Calculated properties

radium barium oxide (Ra2BaO3) [P-3m1, #164]; DFT (r2SCAN); net moment: 0.00 μB per formula unit